HSE run on Hf3ZrSe8 (P2/m) finished: unit cell volume = 301.6 Å³, number of formula units Z = 1
GGA-PBEsol run on GaSb (P4/mmm) finished: volume of the conventional unit cell = 98.79 Å³, number of formula units Z = 2, volume per atom = 24.70 Å³
r²SCAN run on D022 TaAl3 (I4/mmm) finished: cell volume V = 125.1 Å³, number of formula units Z = 2
SevenNet-0 (machine-learned potential) run on Ni2AgIn4 (R-3m, rhombohedral) finished: cell volume (hexagonal axes) = 422.8 Å³, number of atoms in the cell = 21
r²SCAN run on MnCoGa4 (P4_2/mmc, tetragonal) finished: unit cell volume = 184.3 Å³, number of formula units Z = 2
GGA-PBEsol run on WAsO4 (Amm2) (remark: doubtful: two programs disagree under PBEsol) finished: unit cell volume = 188.0 Å³, number of atoms in the cell = 12
GFN1-xTB (tight binding) run on Ga4AlSbAs4 (R3m, rhombohedral) finished: unit cell volume (hexagonal axes) = 733.9 Å³, number of formula units Z = 3
r²SCAN run on ScGaZnO4 (R3m, rhombohedral) finished: volume of the conventional unit cell (hexagonal axes) = 236.5 Å³, number of atoms in the cell = 21
GGA-PBEsol run on Au4Ag3Sn2 (C2/m, monoclinic) finished: unit cell volume = 327.6 Å³, number of atoms in the cell = 18
PET-OMat-S (machine-learned potential) run on YNi4B (P6/mmm, hexagonal) finished: cell volume V = 148.2 Å³, number of atoms in the cell = 12
SevenNet-0 (machine-learned potential) run on MgRuCo2C (P4/mmm, tetragonal) finished: conventional cell volume (5 atoms) = 57.94 Å³
r²SCAN run on RuIr6Zn (P4/mmm) finished: conventional cell volume = 112.3 Å³, number of atoms in the cell = 8
r2SCAN+rVV10 run on SiAs2 (Fmm2, orthorhombic) finished: volume of the unit cell = 1825 Å³, number of formula units Z = 28
HSEsol run on CaCu2S2 (P-3m1, trigonal) finished: unit-cell volume (5 atoms) = 84.05 Å³
MACE-MPA-0 (machine-learned potential) run on CsHgBrI2 (P21/m) finished: volume of the conventional unit cell = 513.0 Å³, number of atoms in the cell = 10, volume per atom = 51.30 Å³
PET-OMAD-S (machine-learned potential) run on In4P2AsSb (P-42m, tetragonal) finished: unit cell volume = 225.9 Å³, number of formula units Z = 1
r²SCAN run on BaB8 (P4/mmm, tetragonal) finished: unit cell volume (27 atoms) = 304.0 Å³
GGA-PBEsol run on ordered Ge0.2Si0.8 (I4_1/amd, tetragonal) finished: volume of the unit cell = 410.3 Å³, number of atoms in the cell = 20
optB88-vdW run on vacancy-ordered double perovskite Cs2SnI6 finished: cell volume V (36 atoms) = 1585 Å³
r2SCAN+U run on BaCoGe2O6 (Pmmm) finished: unit cell volume = 117.4 Å³, number of atoms in the cell = 10
r²SCAN run on Hf4GaO8 (F-43m) finished: volume of the conventional unit cell = 779.8 Å³, number of atoms in the cell = 52, volume per atom = 15.00 Å³
PBE+D3 run on InGaS2 (R3m) finished: unit cell volume (hexagonal axes) = 290.3 Å³, number of atoms in the cell = 12, volume per atom = 24.19 Å³
r²SCAN run on Yb5Si3 (P6_3/mcm, hexagonal) finished: unit-cell volume = 403.5 Å³, number of formula units Z = 2
r²SCAN run on ReFe2Si3 (Cmmm, orthorhombic) (remark: doubtful) finished: volume of the unit cell = 173.5 Å³, number of formula units Z = 2
GGA-PBE run on Ga2Ir (P4/mmm, tetragonal) finished: unit cell volume = 53.73 Å³, number of atoms in the cell = 3
optB88-vdW run on Zr2GaC (P63/mmc) finished: cell volume = 137.5 Å³, number of atoms in the cell = 8, volume per atom = 17.19 Å³
r²SCAN run on YbNiAl2 (Cmcm, orthorhombic) finished: unit cell volume = 281.3 Å³, number of formula units Z = 4
GGA-PBEsol run on TaTiMo2 (Cmm2, orthorhombic) finished: unit cell volume = 128.2 Å³, number of formula units Z = 2
Stillinger-Weber (force field) run on ZnSe (Pmmn, orthorhombic) finished: volume of the unit cell = 322.4 Å³, number of atoms in the cell = 12, volume per atom = 26.87 Å³
SevenNet-0 (machine-learned potential) run on MgTi2C (R-3m, rhombohedral) finished: cell volume (hexagonal axes) = 185.7 Å³, number of formula units Z = 3
PET-OMat-S (machine-learned potential) run on ZrNi2In3 (P6/mmm, hexagonal) finished: volume of the conventional unit cell (Z = 1) = 112.8 Å³
r2SCAN+rVV10 run on CoAuSb6 (C2/m) finished: unit cell volume = 824.6 Å³, number of atoms in the cell = 32, volume per atom = 25.77 Å³